Q: What does r2SCAN + SOC give for holes in MgCu₂SiTeSe₃ in #8 (remark: The undoped crystal's own electrons and holes change the coefficient by 10 μV/K or more up to 10¹⁸ per cm³ at 900 K, and the second set's often at heavier doping and lower temperature too. Those values hang on the gap, and on giving electrons and holes the same relaxation time. r2SCAN usually makes a gap too narrow. HSE06 gives these bands a gap of 1.70 eV)?
A: The Seebeck coefficient at 600 K (doping 1e+18 per cm³) is 652 μV/K, the Seebeck coefficient at 600 K (doping 1e+19 per cm³) is 456 μV/K, the Seebeck coefficient at 600 K (doping 1e+20 per cm³) is 275 μV/K and the Seebeck coefficient at 600 K (doping 1e+21 per cm³) is 138 μV/K.

Task: estimate the HSE06 hybrid DFT result for ordered Ge₀.₅Si₀.₅O₂ in #65.
Answer: calculated least direct gap 5.29 eV and calculated band gap with spin-orbit coupling 5.29 eV